Calculated properties

Q: What does r²SCAN+rVV10 give for C$_{16}$H$_{12}$O$_{10}$ (P$\bar{1}$)?
A: The E above hull is 159 meV/atom, the E$_{coh}$ is 5.30 eV atom⁻¹ and the theoretical density is 1.70 g cm⁻³.

Task: estimate the r²SCAN+U result for dolomite-type MnSn(BO$_{3}$)$_{2}$.
Answer: E above hull 0.0 meV/atom, theoretical density 4.77 g cm⁻³ and ΔH$_{f}$ (incl. SOC) -2.381 eV atom⁻¹
In the lab, MnSn(BO3)2 (R-3) shows a density of 4.81 g/cm³ (tusionite).

Q: What does r²SCAN+rVV10 give for Na$_{3}$CePu$_{3}$S$_{8}$ (R$\bar{3}$m)?
A: The E above hull is 34 meV/atom, the E$_{coh}$ is 4.82 eV atom⁻¹ and the theoretical density is 5.34 g cm⁻³.

Task: estimate the r2SCAN result for PbYCuO$_{3}$ (Cmcm).
Answer: E above hull 66 meV/atom, E$_{coh}$ 5.32 eV atom⁻¹, theoretical density 6.98 g cm⁻³ and ΔH$_{f}$ (incl. SOC) -2.048 eV atom⁻¹

Task: estimate the r²SCAN+rVV10 result for C4H3N3O4 (P21/c).
Answer: E above hull 334 meV/atom, E$_{coh}$ 4.97 eV atom⁻¹ and theoretical density 1.93 g cm⁻³

Task: estimate the r²SCAN+rVV10 result for SrGaAlSe4 (P4/nbm, No. 125).
Answer: E above hull 8 meV/atom, E$_{coh}$ 4.13 eV atom⁻¹ and theoretical density 4.48 g cm⁻³

Task: estimate the r²SCAN+U result for FeGa2VO6 (C2/c).
Answer: E above hull 43 meV/atom and theoretical density 5.18 g cm⁻³

Q: What does r²SCAN+rVV10 give for C$_{14}$H$_{10}$Br$_{2}$HgN$_{4}$S$_{2}$ (C2/c)?
A: The E above hull is 319 meV/atom, the E$_{coh}$ is 4.81 eV atom⁻¹, the theoretical density is 2.53 g cm⁻³ and the ΔH$_{f}$ (incl. SOC) is 0.050 eV atom⁻¹.

Q: What does r²SCAN+U give for Mn$_{2}$UNpO$_{8}$ (Cmmm)?
A: The E above hull is 15 meV/atom and the theoretical density is 7.61 g cm⁻³.

Task: estimate the r2SCAN result for Li$_{4}$ZrRuO$_{6}$ (C2).
Answer: E above hull 34 meV/atom, E$_{coh}$ 5.25 eV atom⁻¹ and theoretical density 4.57 g cm⁻³

Task: estimate the r2SCAN result for NaLi$_{3}$Pa$_{4}$O$_{12}$ (Im$\bar{3}$).
Answer: E above hull 79 meV/atom, E$_{coh}$ 6.58 eV atom⁻¹, theoretical density 7.08 g cm⁻³ and ΔH$_{f}$ (incl. SOC) -3.334 eV atom⁻¹

Q: What does r²SCAN+U give for Mn5(SO4)(OH)8 (P-1)?
A: The E above hull is 3 meV/atom and the theoretical density is 3.24 g cm⁻³.
When Mn5(SO4)(OH)8 (P-1) is measured, the density is 3.199 g/cm³ (triclinic, X-ray density from cell, X-ray diffraction).

Q: What does r²SCAN+rVV10 give for C10H10ClNO3 (P21)?
A: The E above hull is 261 meV/atom, the E$_{coh}$ is 4.90 eV atom⁻¹ and the theoretical density is 1.62 g cm⁻³.

Task: estimate the r²SCAN+rVV10 result for Cs$_{2}$TlInBr$_{6}$ (Fm$\bar{3}$m).
Answer: E above hull 30 meV/atom, E$_{coh}$ 2.99 eV atom⁻¹, theoretical density 4.65 g cm⁻³ and ΔH$_{f}$ (incl. SOC) -1.427 eV atom⁻¹

Task: estimate the r²SCAN+rVV10 result for antifluorite Rb$_{2}$Te.
Answer: E above hull 8 meV/atom, E$_{coh}$ 2.58 eV atom⁻¹, theoretical density 3.26 g cm⁻³ and ΔH$_{f}$ (incl. SOC) -1.186 eV atom⁻¹
In the lab, Rb2Te (phase not stated) shows a density of 3.62 g/cm³ (pycnometric).

Q: What does r²SCAN+U give for SrCaFeNbO6 (F-43m)?
A: The E above hull is 59 meV/atom and the theoretical density is 5.00 g cm⁻³.

Q: What does r²SCAN+rVV10 give for Cs$_{2}$CaMgSb$_{2}$ (P$\bar{4}$m2)?
A: The E above hull is 7 meV/atom, the E$_{coh}$ is 2.75 eV atom⁻¹, the theoretical density is 4.07 g cm⁻³ and the ΔH$_{f}$ (incl. SOC) is -0.888 eV atom⁻¹.

Task: estimate the r²SCAN+U result for Ba$_{2}$AcPuO$_{6}$ (P2$_{1}$/c).
Answer: E above hull 0.0 meV/atom and theoretical density 7.75 g cm⁻³

Task: estimate the r2SCAN result for YBiSn$_{2}$O$_{7}$ (Imma).
Answer: E above hull 9 meV/atom, E$_{coh}$ 5.22 eV atom⁻¹, theoretical density 7.41 g cm⁻³ and ΔH$_{f}$ (incl. SOC) -2.180 eV atom⁻¹

Q: What does r2SCAN give for KNa$_{2}$SbF$_{6}$ (R3)?
A: The E above hull is 35 meV/atom, the E$_{coh}$ is 3.88 eV atom⁻¹, the theoretical density is 3.48 g cm⁻³ and the ΔH$_{f}$ (incl. SOC) is -2.792 eV atom⁻¹.

Q: What does r2SCAN give for bodieite (Bi$_{2}$(SO$_{4}$)(TeO$_{3}$)$_{2}$)?
A: The E above hull is 0.0 meV/atom, the E$_{coh}$ is 4.04 eV atom⁻¹, the theoretical density is 6.41 g cm⁻³ and the ΔH$_{f}$ (incl. SOC) is -1.263 eV atom⁻¹.

Task: estimate the r²SCAN+U result for LiCoRhF6 (P42nm).
Answer: E above hull 0.0 meV/atom and theoretical density 4.66 g cm⁻³

Q: What does r2SCAN give for ordered Cs$_{0.25}$K$_{0.75}$Au (R$\bar{3}$m)?
A: The E above hull is 44 meV/atom, the E$_{coh}$ is 2.42 eV atom⁻¹, the theoretical density is 6.59 g cm⁻³ and the ΔH$_{f}$ (incl. SOC) is -0.241 eV atom⁻¹.

Task: estimate the r²SCAN+rVV10 result for Ag2HfCl6 (P-31m).
Answer: E above hull 19 meV/atom, E$_{coh}$ 3.82 eV atom⁻¹, theoretical density 4.47 g cm⁻³ and ΔH$_{f}$ (incl. SOC) -1.493 eV atom⁻¹

Q: What does r²SCAN+U+rVV10 give for CrF$_{3}$ (R$\bar{3}$)?
A: The E above hull is 101 meV/atom and the theoretical density is 3.65 g cm⁻³.
Measurements on CrF3 (R-3c) find a density of 3.8 g/cm³ (288 to 298 K).

Q: What does r2SCAN give for Al$_{2}$CO (Pna2$_{1}$)?
A: The E above hull is 82 meV/atom, the E$_{coh}$ is 5.84 eV atom⁻¹ and the theoretical density is 3.06 g cm⁻³.
When Al2CO (wurtzite type, P63mc) is measured, the density is 3.09 g/cm³ (X-ray density, x-ray diffraction).

Task: estimate the r²SCAN+U result for CuFeRhO4 (P4122).
Answer: E above hull 43 meV/atom and theoretical density 6.37 g cm⁻³

Q: What does r²SCAN+U give for Rb$_{2}$Cu$_{3}$PdF$_{12}$ (R$\bar{3}$m)?
A: The E above hull is 17 meV/atom and the theoretical density is 4.14 g cm⁻³.

Task: estimate the r²SCAN+U result for Cu2VO3(PO4) (Cm).
Answer: E above hull 12 meV/atom and theoretical density 4.06 g cm⁻³

Q: What does r²SCAN+rVV10 give for Rb3AcSb2Se6 (C2/m)?
A: The E above hull is 38 meV/atom, the E$_{coh}$ is 3.55 eV atom⁻¹, the theoretical density is 5.15 g cm⁻³ and the ΔH$_{f}$ (incl. SOC) is -1.200 eV atom⁻¹.

Q: What does r2SCAN give for Rb$_{2}$Cu$_{3}$InF$_{12}$ (C2/m)?
A: The E above hull is 15 meV/atom, the E$_{coh}$ is 3.78 eV atom⁻¹ and the theoretical density is 4.23 g cm⁻³.

Task: estimate the r2SCAN result for YWN$_{3}$ (Ama2).
Answer: E above hull 35 meV/atom, E$_{coh}$ 6.48 eV atom⁻¹, theoretical density 7.07 g cm⁻³ and ΔH$_{f}$ (incl. SOC) -1.177 eV atom⁻¹